Simulation summary

orthorhombic Y4PtS2 [#63], elements: metals by r2SCAN (remark: another defect is cheaper) → energy of the cheapest swap of two unlike atoms 5.87 eV
orthorhombic LaRhSe3 [#62] by r2SCAN → energy of the cheapest swap of two unlike atoms 3.43 eV